Simulation summary

Formula	Symmetry	Method	Paramagnet's gap by DMFT [eV]	Mass enhancement by DMFT	Electronic heat capacity coefficient γ by DMFT, per formula unit [mJ/(mol K²)]	Largest instantaneous local moment along one axis by DMFT [μB]	Paramagnet's largest lasting local moment along one axis by DMFT [μB]
SrNi2As4	Fddd	PBEsol+DMFT at 600 K with a fixed double counting, paramagnetic	0.0	1.23	7.9	0.98	0.08